Crystal  Symmetry  Case  Functional  Remark  Result
cubic perovskite AgZnF3  -  negative charge carriers (e⁻)  r2SCAN+SOC  -  900 K Seebeck coefficient when doped to 1e+18 carriers per cubic centimeter -531 μV K⁻¹; 900 K Seebeck coefficient when doped to 1e+19 carriers per cubic centimeter -335 μV K⁻¹; 900 K Seebeck coefficient when doped to 1e+20 carriers per cubic centimeter -153 μV K⁻¹
K4F3Br  Pmmm  -  vdW-DF-cx  without LO-TO splitting  highest-frequency Γ mode without LO–TO splitting 240 cm^-1
MnGaICl4  C2/m  -  r2SCAN+U+rVV10  -  conduction-band effective mass 0.60 m_e
Pd13Pt3  Amm2  -  r²SCAN  -  total DOS at the Fermi energy calculated with SOC 1.60 per eV per atom
intermetallic Sr2CaLa  P4mm  -  r²SCAN  -  net magnetic moment μ 0.00 μB per atom
tetragonal Mn2Au(001) on top of rhombohedral MgAl2Se4(0001), coincidence cell 2  -  -  r2SCAN+rVV10  -  shortest film–substrate distance 2.43 Å; interface dipole barrier 0.476 eV
LiGaAlAsTe2  Cmc2_1  -  r²SCAN  -  ion-clamped dielectric constant (r²SCAN) 7.20
Cu2InGaO4  P-3m1  -  r²SCAN  -  volume per atom 12.3 A^3/atom
Sc2SeS2  Immm  Fe_Sc  HSE  -  (0/-1) defect level above the top of the valence band 0.84 eV; (0/-1) defect level below the bottom of the conduction band 1.29 eV
scandium telluride Sc2Te3  R-3  -  DD-r2SCANH+SOC  -  calculated energy band gap 0.67 eV
Sc8C4N  R-3m  -  r²SCAN  -  logarithmic volume derivative of the magnetic moment 0.22; bulk modulus 110 GPa
Sc6S2Se  C2/m  -  PET-MAD-S 1.6 (machine-learned potential)  -  Voigt–Reuss–Hill shear modulus 40.13 GPa; Young's modulus (Voigt–Reuss–Hill average) 102.6 GPa; highest Gamma-point phonon wavenumber of the calculated cell 308.5 cm^-1; Poisson's ratio (Voigt–Reuss–Hill average) 0.278; speed of sound (longitudinal, polycrystalline) 5.812 km/s; isotropic aggregate VS 3.224 km/s